| Formula | Symmetry | Method | Result |
|---|---|---|---|
| MnAu₃Al | Cmcm | r2SCAN | density ρ 13.6 g/cm³ |
| ScBiTe | P4/nmm | r2SCAN | density ρ 7.705 g/cm³; mean nearest-neighbour (NN) spacing 3.012 Å; a-axis length 4.295 Å; length of lattice vector c 8.916 Å; Bi-site bond length averaged over the 8 nearest neighbours 3.186 Å |